DFT results

formula	symmetry	case	theory	remark	result
monoclinic Ca4 Nb2 O9	P21/c, no. 14	oxygen vacancy, 4e (0.15, 0.67, 0.6)	r²SCAN with HSE06 band edges	further charges may be stable; By its imaginary polar vibration the perfect crystal would distort at 0 K, and these numbers are for the undistorted form	trap level Et − Ev (1+/2+) 3.79 eV; trap depth Ec − Et (1+/2+) 0.81 eV
monoclinic Bi1 Se3 Y1	P21/m, no. 11	selenium self-interstitial	HSE06 hybrid DFT	further charges may be stable	trap level Et − Ev (3+/4+) 0.27 eV; trap depth Ec − Et (3+/4+) 1.65 eV; trap level Et − Ev (2+/3+) 0.39 eV; trap depth Ec − Et (2+/3+) 1.53 eV; trap level Et − Ev (0/2+) 0.44 eV; trap depth Ec − Et (0/2+) 1.48 eV
O3-NaRhO2	-	interstitial hydrogen atom	r²SCAN with HSE06 band edges	-	trap level Et − Ev (0/1+) 1.77 eV; trap depth Ec − Et (0/1+) 1.44 eV; trap level Et − Ev (1-/0) 2.40 eV; trap depth Ec − Et (1-/0) 0.82 eV
tetragonal Al1 Cu2 In1 S4	I-4, no. 82	magnesium on the aluminum site	r²SCAN with HSE06 band edges	-	trap level Et − Ev (1-/0) 0.16 eV; trap depth Ec − Et (1-/0) 1.91 eV
triclinic Al1 Ba2 Se5 Y1	P-1, no. 2	fluorine on the selenium site, 2i position, fractional coordinates 0.01, 0.76, 0.51	r²SCAN+rVV10 with HSE06 band edges	-	trap level Et − Ev (0/1+) 2.48 eV; trap depth Ec − Et (0/1+) 0.05 eV
monoclinic Se1 Te2 Zn3	Cc, no. 9	fluorine on the selenium site	HSE06 hybrid DFT	-	trap level Et − Ev (1-/1+) 1.51 eV; trap depth Ec − Et (1-/1+) 0.71 eV
rhombohedral Cd1 Mg1 O2	R3m, no. 160	indium on the cadmium site	DD-RSH-CAM	-	trap level Et − Ev (0/1+) 3.40 eV; trap depth Ec − Et (0/1+) 0.06 eV
orthorhombic Li3AlF6 (lithium aluminum hexafluoride)	Pna21, no. 33	magnesium on the aluminum site	HSE06 hybrid DFT	further charges may be stable	trap level Et − Ev (1-/0) 1.11 eV; trap depth Ec − Et (1-/0) 9.59 eV
moganite (silicon(IV) oxide)	-	boron on the silicon site, 8f site at (0.17, 0.25, 0.15)	r²SCAN with HSE06 band edges	further charges may be stable	trap level Et − Ev (1-/0) 2.92 eV; trap depth Ec − Et (1-/0) 4.85 eV
beta-trisilicon tetranitride	P63/m, no. 176	interstitial palladium atom	r²SCAN with HSE06 band edges	-	trap level Et − Ev (2-/1-) 5.13 eV; trap depth Ec − Et (2-/1-) 0.63 eV
orthorhombic Sc2Se3 (scandium sesquiselenide)	Fddd, no. 70	arsenic on the selenium site, Wyckoff site 32h, x = 0.12, y = 0.37, z = 0.21	DD-RSH-CAM	further charges may be stable	trap level Et − Ev (0/3+) 0.23 eV; trap depth Ec − Et (0/3+) 1.48 eV; trap level Et − Ev (1-/0) 0.61 eV; trap depth Ec − Et (1-/0) 1.10 eV
BiScS3	P21/m	Sn on Bi's site	DD-RSH-CAM	further charges may be stable	trap level Et − Ev (1-/1+) 1.00 eV; trap depth Ec − Et (1-/1+) 1.01 eV
monoclinic Mg4 Se6 Sn1	Cc, no. 9	magnesium-on-tin antisite defect	HSE06 hybrid DFT	further charges may be stable	trap level Et − Ev (2-/0) 1.48 eV; trap depth Ec − Et (2-/0) 1.20 eV
lisiguangite (BiCuPtS3)	-	sulfur vacancy, site at 0.24 0.13 0.91, multiplicity 4, Wyckoff letter a	r²SCAN with HSE06 band edges	-	trap level Et − Ev (1-/0) 1.13 eV; trap depth Ec − Et (1-/0) 0.15 eV; trap level Et − Ev (2-/1-) 1.18 eV; trap depth Ec − Et (2-/1-) 0.10 eV
Sr3Ga2P4	C2/c	Ga on P's site, site 8f at 0.12 0.32 0.02	HSE06 hybrid DFT	-	trap level Et − Ev (2-/1-) 1.45 eV; trap depth Ec − Et (2-/1-) 0.33 eV
trigonal Al1 O6 Sc1 Te1	P-31c, no. 163	magnesium on the scandium site	r²SCAN with HSE06 band edges	further charges may be stable	trap level Et − Ev (1-/0) 1.29 eV; trap depth Ec − Et (1-/0) 4.01 eV
monoclinic B1 Na3 P2	P21/c, no. 14	gadolinium on the sodium site, 4e (0.24, 0.07, 0.98)	HSE06 hybrid DFT	4f levels left out	trap level Et − Ev (1+/2+) 1.23 eV; trap depth Ec − Et (1+/2+) 1.37 eV; trap level Et − Ev (0/1+) 1.66 eV; trap depth Ec − Et (0/1+) 0.95 eV; trap level Et − Ev (1-/0) 2.32 eV; trap depth Ec − Et (1-/0) 0.28 eV
InP (indium monophosphide)	-	complex of oxygen on the phosphorus site and an indium vacancy	r2SCAN meta-GGA	O_P–v_In can rearrange into a lower defect	trap level Et − Ev (1-/0) 0.21 eV; trap level Et − Ev (2-/1-) 0.46 eV
Ruddlesden-Popper Sr2HfO4	I4/mmm, no. 139	nitrogen on the oxygen site, Wyckoff 4c, x = 0, y = 0.5, z = 0	r²SCAN with HSE06 band edges	further charges may be stable; The perfect crystal gains by a distortion that a defect or a carrier set off in another calculation, so it is probably unstable at 0 K, and these numbers are for the undistorted form	trap level Et − Ev (1-/0) 1.98 eV; trap depth Ec − Et (1-/0) 3.29 eV
dehydroxylated pyrophyllite (Al2Si4O11)	P-1	Ti on Al's site	HSE06 hybrid DFT	-	trap level Et − Ev (0/1+) 2.87 eV; trap depth Ec − Et (0/1+) 3.24 eV
tetragonal Al1 Cu2 In1 Te4	I-4, no. 82	tellurium vacancy	r²SCAN+rVV10 with HSE06 band edges	-	trap level Et − Ev (2-/0) 1.16 eV; trap depth Ec − Et (2-/0) 0.39 eV
aragonite calcium carbonate	-	oxygen self-interstitial	r²SCAN with HSE06 band edges	-	trap level Et − Ev (0/1+) 0.89 eV; trap depth Ec − Et (0/1+) 5.33 eV; trap level Et − Ev (2-/0) 3.14 eV; trap depth Ec − Et (2-/0) 3.08 eV
Hg3CdS4	I-42m	Li on Cd's site	r²SCAN+rVV10 with HSE06 band edges	-	trap level Et − Ev (1-/1+) 0.18 eV; trap depth Ec − Et (1-/1+) 0.64 eV
tetragonal Al2 Mg1 N4 Si1	I-42m, no. 121	silicon vacancy	r²SCAN with HSE06 band edges	further charges may be stable	trap level Et − Ev (2-/1-) 3.41 eV; trap depth Ec − Et (2-/1-) 1.08 eV